Simulation summary

| Formula | Functional | Work of adhesion W_adh for rigid separation [J/m^2] | Vertical separation dz at the interface [Å] | Work function Φ of the contact [eV] | Change in vacuum level upon adsorption of the 2D material [eV] |
|---|---|---|---|---|---|
| 1L HfSe2/IrO2(110) | r2SCAN+rVV10 | 0.407 | 2.248 | 6.018 | -0.412 |